Simulation summary

| Formula | Symmetry | Functional | Result |
|---|---|---|---|
| Mg3BN3 | P6_3/m | rSCAN | volume of the conventional unit cell 139.8 Å³; number of atoms in the cell 14; volume per atom 9.985 Å³ |
| Co3Ru | P-6m2 | DFT-PBEsol | volume of the conventional unit cell 45.04 Å³; number of atoms in the cell 4 |
| ZrNi5Pt3 | Imm2 | DFT-r2SCAN | volume of the conventional unit cell (18 atoms) 240.4 Å³; volume per atom 13.35 Å³ |
| TiAl5 | C2/m | DFT-PBEsol | volume of the conventional unit cell (Z = 2) 192.6 Å³ |